Li2TeI6 (space group R-3) was studied in optB86b-vdW, where its cell volume (hexagonal axes, 27 atoms) equals 931.0 Å³.
Within r2SCAN, LaY2Pt (space group Cmcm) is found to have a unit cell volume of 472.6 Å³ and a number of atoms in the cell of 16.
Within PBE, rutile TiO2 (space group P42/mnm) is found to have a volume of the unit cell of 63.95 Å³, a number of atoms in the cell of 6 and a volume per atom of 10.66 Å³.
Within rVV10, delta-niobium nitride is found to have a conventional cell volume of 88.74 Å³, a number of formula units Z of 4 and a volume per atom of 11.09 Å³.
MgGaAlO4 (space group Imma) was studied in MACE-MPA-0+D3(BJ) (machine-learned potential), where its unit cell volume (Z = 4) equals 280.6 Å³.
Within r2SCAN, BC<sub>2</sub>As (space group I-42d) is found to have a unit cell volume of 144.6 Å³ and a number of atoms in the cell of 16.
Within HSE06, Co<sub>16</sub>Ge<sub>7</sub>VO<sub>32</sub> (space group P-43m) is found to have a unit cell volume of 577.4 Å³ and a number of atoms in the cell of 56.
Within PBEsol, Cu<sub>2</sub>GeSiO<sub>6</sub> (space group R3) is found to have a unit-cell volume (hexagonal axes) of 280.1 Å³, a number of atoms in the cell of 30 and a volume per atom of 9.338 Å³.
Within r2SCAN, CuAu<sub>14</sub>Si (space group Amm2) is found to have a cell volume V of 550.7 Å³ and a number of atoms in the cell of 32.
Na<sub>2</sub>InBiBr<sub>6</sub> (space group R3) was studied in r2SCAN, where its conventional cell volume (hexagonal axes) equals 1018 Å³ and its number of atoms in the cell equals 30.
Within r2SCAN, TiMo<sub>3</sub>W<sub>2</sub>PtAl (space group Pm) is found to have a unit cell volume of 123.6 Å³ and a number of atoms in the cell of 8.
Within PET-OMat-S (machine-learned potential), CoCuAl2 (space group P4/mmm) is found to have a volume of the unit cell of 49.76 Å³ and a number of formula units Z of 1.
Y<sub>2</sub>PtSb (space group Amm2) was studied in r²SCAN+rVV10, where its volume of the conventional unit cell equals 197.0 Å³, its number of atoms in the cell equals 8 and its volume per atom equals 24.63 Å³.
Within PBEsol, Cs<sub>2</sub>LiMoF<sub>6</sub> (space group Fm-3m) is found to have a unit cell volume (Z = 4) of 630.6 Å³.
Hf2TiN2 (space group C2/m) was studied in SevenNet-0 (machine-learned potential), where its volume of the unit cell equals 264.6 Å³, its number of formula units Z equals 4 and its volume per atom equals 13.23 Å³.
Within PBEsol, MoNi (space group Pmma) is found to have a unit-cell volume (Z = 2) of 50.84 Å³ and a volume per atom of 12.71 Å³.
Within PBEsol, MnCoSi<sub>4</sub> (space group P4/mmm) is found to have a conventional cell volume of 74.85 Å³ and a number of atoms in the cell of 6.
AgBC4N4 (space group P-43m) was studied in OFR2, where its conventional cell volume (Z = 1) equals 186.1 Å³ and its volume per atom equals 18.61 Å³.
In<sub>2</sub>Al<sub>3</sub>PAs<sub>4</sub> (space group Imm2) was studied in PBEsol, where its volume of the conventional unit cell equals 486.8 Å³, its number of formula units Z equals 2 and its volume per atom equals 24.34 Å³.
Within HSE06, V5O6 (space group C2/m) is found to have a unit cell volume (22 atoms) of 221.1 Å³.
Within PBEsol, AlBNP (space group Cm) is found to have a volume of the unit cell (16 atoms) of 189.3 Å³.
Within r2SCAN, YFeGeSi (space group Cmcm) is found to have a conventional cell volume (Z = 4) of 280.2 Å³.
K<sub>3</sub>NpCl<sub>7</sub> (space group Cm) was studied in r²SCAN+U, where its unit cell volume (22 atoms) equals 712.1 Å³.
TaNbAsP (space group Imm2) was studied in r²SCAN-L, where its unit cell volume equals 134.2 Å³, its number of formula units Z equals 2 and its volume per atom equals 16.77 Å³.